Computed values

We ran r²SCAN on Mg₆Pd₅Au (Cmmm) and found that its R(450 nm) is 52 %, its R(550 nm) is 64 %, its R(633 nm) is 76 % and its R(650 nm) is 78 %.

We ran r2SCAN+rVV10 on (Ga₂O₃)₀.₇₀₉(ZrO₂)₀.₂₉₁ glass (remark: a learned potential made the glass; this method failed its lab check; its conductivities tend to be low) and found that its Allen–Feldman κ at 600 K is 1.08 W/(m K).

When Cu₂CoIrS₄ (Pm) is calculated with GGA-PBEsol, the V/N is 16.7 Å3/atom.

When AgAlSTe (I212121) is calculated with r²SCAN, the electron effective mass is 0.22 m0.

When Fr₃KTe₂ (P4̄m2) is calculated with r2SCAN+rVV10, the electron effective mass is 0.29 m0.

When LiMnPuO₆ (P3̄1c) is calculated with r2SCAN+U, the ΔE_hull is 206 meV per atom and the density is 6.38 g/cm3.

When LiTlScCl5 (C2/c) is calculated with r2SCAN+rVV10, the ΔE_hull is 35 meV per atom, the E_coh per atom is 3.92 eV/atom, the density is 3.45 g/cm3 and the E_form (SOC) is -2.056 eV/atom.

When Sr₂LaIrO₆ (P2₁/c) is calculated with r²SCAN, the average QTAIM atomic volume of Sr is 16.9 Å^3, the average QTAIM atomic volume of La is 17.8 Å^3, the average QTAIM atomic volume of Ir is 11.3 Å^3 and the average QTAIM atomic volume of O is 14.0 Å^3.

When Hg₄MgS₄Se (R3m) is calculated with MACE-MPA-0 (machine-learned potential), the Voigt–Reuss–Hill shear modulus is 15.62 GPa, the Young's modulus E in the Hill approximation is 42.24 GPa, the stiffness matrix element C11 is 75.70 GPa, the stiffness matrix element C12 is 37.20 GPa, the stiffness matrix element C13 is 30.78 GPa and the stiffness matrix element C33 is 79.45 GPa.

When In₄S₃ (Pnnm) (temperature: 600, bands: hse06, carriers: electrons, doping: 19) is calculated with strained cells' stresses (r2SCAN), the longitudinal modulus used as AMSET input is 53 GPa.

When LiBi(CO3)2 (R-3) is calculated with r²SCAN, the electron effective mass is 1.60 m0.

When Li₂SnGeS₄ (Cm) (biaxially strained by -0.5% in the (100) plane) is calculated with LAK, the electron effective mass is 0.59 m0.